Simulation summary

Within LDA, Pt3MoTe8 in C2/m, no. 12 (remark: doubtful: the average over energy may be far from the value at the Fermi level itself, and can even change the other way) is found to have an electronic DOS in a window of about ±0.4 eV centered on the Fermi energy of 0.513 states/eV per atom.